DFT results

compound & space group & theory & r2SCAN band gap with spin-orbit coupling [eV] \\
\hline
ordered NaAlTe0.5S1.5 & C2, No. 5 & r²SCAN+SOC & 3.67 \\
Ta2Pd3S8 & Pbam, No. 55 & r²SCAN+SOC & 1.04 \\